DFT results

CaZr4N5 [Immm] | r2SCAN meta-GGA | conventional cell volume: 247.8 Å³ | number of formula units Z: 2
Zn8SeTe7 [Pmm2] | DFT (PBEsol) | cell volume V: 432.5 Å³ | number of formula units Z: 1
FeIr2Al4 [P4/mmm] | r2SCAN meta-GGA | cell volume: 199.2 Å³ | number of formula units Z: 2 | volume per atom: 14.23 Å³
AuIn3Sb2Te2 [P-4m2] | r2SCAN meta-GGA | cell volume (Z = 1): 274.8 Å³
Ba2HgTe2F2 [P-4m2] | DFT-LDA | volume of the conventional unit cell: 185.0 Å³ | number of atoms in the cell: 7
PtCuAl3 [P3m1] | PET-OMat-S (machine-learned potential) | cell volume (5 atoms): 78.72 Å³
CN4S3 [P1] | r2SCAN+D4 | cell volume: 142.3 Å³ | number of formula units Z: 1 | volume per atom: 17.79 Å³
3R-NbS2 | GFN1-xTB (tight binding) | unit-cell volume (hexagonal axes, 9 atoms): 143.6 Å³ | volume per atom: 15.95 Å³
Ba2ScGaO4F2 [I4/mmm] | SevenNet-l3i5 (machine-learned potential) | cell volume V (Z = 2): 282.5 Å³
Ca2ScFe3O8 [Cm] | MACE-MPA-0 (machine-learned potential) | conventional cell volume (28 atoms): 320.5 Å³
Rb2MnCl5Br [I4mm] | r2SCAN+rVV10 | volume of the unit cell: 477.4 Å³ | number of formula units Z: 2
Sn2Pb2SeS3 [P4/mmm] | BLYP | unit cell volume: 230.8 Å³ | number of formula units Z: 1
Cs2Er2NpSe6 [C2/m] | r2SCAN+rVV10 | volume of the unit cell (22 atoms): 746.0 Å³
Ba24W7TeO48 [Fm-3m] | HSE06 hybrid DFT | unit cell volume: 5517 Å³ | number of formula units Z: 4
Sc2Ir3Zn [P-3m1] | r2SCAN+SOC | cell volume V: 92.87 Å³ | number of atoms in the cell: 6
C3H9ClSi [P2_1/m] | HSE06+D3 | unit cell volume: 313.3 Å³ | number of formula units Z: 2
PF5 [I4/m] | PBE+D3(BJ) | cell volume V: 157.5 Å³ | number of atoms in the cell: 12
Ag2GeSiTe4 [Fmm2] | PET-OMat-S (machine-learned potential) | unit cell volume: 1021 Å³ | number of formula units Z: 4
K16O7(O2) [Immm] | r2SCAN meta-GGA | unit-cell volume: 1064 Å³ | number of formula units Z: 2
Lu2PdPtP2 [Cm] | SevenNet-0 (machine-learned potential) | unit cell volume (12 atoms): 219.7 Å³
ZrTaNi2Si2 [P-62m] | r2SCAN meta-GGA | cell volume V (18 atoms): 253.3 Å³
Ca2SiO4 [Pc] | r2SCAN meta-GGA | conventional cell volume (14 atoms): 196.1 Å³
RbClF [I4/mmm] | r2SCAN+rVV10 | unit cell volume: 287.3 Å³ | number of atoms in the cell: 12
ordered Ta0.5Nb0.5 [Pm-3m] | DFT (PBEsol) | unit cell volume (2 atoms): 35.18 Å³